First-principles data

[HSE06 hybrid DFT] Y3ZnAl2 in P4/mmm, tetragonal, gallium substituting for aluminum, on 1 of 8 sublattice sites: DOS within ~0.4 eV of E_F = 0.401 states/eV per atom